{"formula": "SnSeO5", "sg": "C2/c", "case": "at 1.5 GPa", "xc": "PBEsol", "median photon energy of the optical transitions [eV]": 8.049}